Simulation summary

Crystal & Space group & Method & Result \\
\hline
La$_{6}$Ge$_{3}$I$_{5}$ & C2/m & r2SCAN+rVV10 & ε$_{2}$ at 0.5 eV excluding the intraband (Drude) term 1.1; ε$_{2}$ at 0.75 eV excluding the intraband (Drude) term 1.8; ε$_{2}$ at 1 eV excluding the intraband (Drude) term 4.5; ε$_{2}$ at 1.25 eV excluding the intraband (Drude) term 7.2; ε$_{2}$ at 1.5 eV excluding the intraband (Drude) term 5.8; ε$_{2}$ at 2 eV excluding the intraband (Drude) term 5.2 \\
Li-Zn-Sn compound Li$_{3}$Zn$_{2}$Sn$_{4}$ & P6$_{3}$/mmc & r2SCAN meta-GGA & ε$_{2}$ at 0.5 eV excluding the intraband (Drude) term 42; ε$_{2}$ at 0.75 eV excluding the intraband (Drude) term 20; ε$_{2}$ at 1 eV excluding the intraband (Drude) term 16; ε$_{2}$ at 1.25 eV excluding the intraband (Drude) term 14; ε$_{2}$ at 1.5 eV excluding the intraband (Drude) term 11; ε$_{2}$ at 2 eV excluding the intraband (Drude) term 15 \\
Ca-Pt-Bi compound CaPtBi & P6$_{3}$mc & r2SCAN meta-GGA & ε$_{2}$ at 0.5 eV excluding the intraband (Drude) term 12; ε$_{2}$ at 0.75 eV excluding the intraband (Drude) term 6.7; ε$_{2}$ at 1 eV excluding the intraband (Drude) term 3.3; ε$_{2}$ at 1.25 eV excluding the intraband (Drude) term 10; ε$_{2}$ at 1.5 eV excluding the intraband (Drude) term 32; ε$_{2}$ at 2 eV excluding the intraband (Drude) term 8.2 \\
La-Au-Al compound LaAu$_{12}$Al$_{6}$ & R-3m & r2SCAN meta-GGA & ε$_{2}$ at 0.5 eV excluding the intraband (Drude) term 143; ε$_{2}$ at 0.75 eV excluding the intraband (Drude) term 101; ε$_{2}$ at 1 eV excluding the intraband (Drude) term 67; ε$_{2}$ at 1.25 eV excluding the intraband (Drude) term 44; ε$_{2}$ at 1.5 eV excluding the intraband (Drude) term 29; ε$_{2}$ at 2 eV excluding the intraband (Drude) term 18 \\
Ba-Ag-Au-Ga compound BaAgAu$_{2}$Ga & I-4m2 & r2SCAN meta-GGA & ε$_{2}$ at 0.5 eV excluding the intraband (Drude) term 59; ε$_{2}$ at 0.75 eV excluding the intraband (Drude) term 39; ε$_{2}$ at 1 eV excluding the intraband (Drude) term 34; ε$_{2}$ at 1.25 eV excluding the intraband (Drude) term 25; ε$_{2}$ at 1.5 eV excluding the intraband (Drude) term 18; ε$_{2}$ at 2 eV excluding the intraband (Drude) term 13 \\
Ti$_{4}$SnSbN$_{2}$ & P-6m2 & r2SCAN meta-GGA & ε$_{2}$ at 3 eV excluding the intraband (Drude) term 12; ε$_{2}$ at 5 eV excluding the intraband (Drude) term 8.9 \\
thallium silver fluoride (Tl$_{2}$AgF$_{6}$) & P4$_{2}$/mnm & r2SCAN meta-GGA & ε$_{2}$ at 0.5 eV excluding the intraband (Drude) term 0.05; ε$_{2}$ at 0.75 eV excluding the intraband (Drude) term 0.05; ε$_{2}$ at 1 eV excluding the intraband (Drude) term 2.2; ε$_{2}$ at 1.25 eV excluding the intraband (Drude) term 4.2; ε$_{2}$ at 1.5 eV excluding the intraband (Drude) term 2.5; ε$_{2}$ at 2 eV excluding the intraband (Drude) term 1.3 \\
LaSc2Cu6 & P6/mmm & r2SCAN meta-GGA & ε$_{2}$ at 0.5 eV excluding the intraband (Drude) term 94; ε$_{2}$ at 0.75 eV excluding the intraband (Drude) term 55; ε$_{2}$ at 1 eV excluding the intraband (Drude) term 36; ε$_{2}$ at 1.25 eV excluding the intraband (Drude) term 26; ε$_{2}$ at 1.5 eV excluding the intraband (Drude) term 22; ε$_{2}$ at 2 eV excluding the intraband (Drude) term 8.6 \\
Nb-Ru-Pd compound Nb$_{2}$Ru$_{3}$Pd$_{3}$ & Pmmm & r2SCAN meta-GGA & ε$_{2}$ at 3 eV excluding the intraband (Drude) term 28; ε$_{2}$ at 5 eV excluding the intraband (Drude) term 8.5 \\
zirconium palladium nitride (Zr$_{6}$PdN) & P-1 & r2SCAN meta-GGA & ε$_{2}$ at 3 eV excluding the intraband (Drude) term 14; ε$_{2}$ at 5 eV excluding the intraband (Drude) term 7.8 \\
Sr-Au-Zn-In compound SrAuZn$_{2}$In & I4mm & r2SCAN meta-GGA & ε$_{2}$ at 0.5 eV excluding the intraband (Drude) term 35; ε$_{2}$ at 0.75 eV excluding the intraband (Drude) term 18; ε$_{2}$ at 1 eV excluding the intraband (Drude) term 31; ε$_{2}$ at 1.25 eV excluding the intraband (Drude) term 37; ε$_{2}$ at 1.5 eV excluding the intraband (Drude) term 25; ε$_{2}$ at 2 eV excluding the intraband (Drude) term 20 \\
Y2Co3Ga & P63/mmc & r2SCAN meta-GGA & ε$_{2}$ at 0.5 eV excluding the intraband (Drude) term 58; ε$_{2}$ at 0.75 eV excluding the intraband (Drude) term 46; ε$_{2}$ at 1 eV excluding the intraband (Drude) term 43; ε$_{2}$ at 1.25 eV excluding the intraband (Drude) term 35; ε$_{2}$ at 1.5 eV excluding the intraband (Drude) term 29; ε$_{2}$ at 2 eV excluding the intraband (Drude) term 22 \\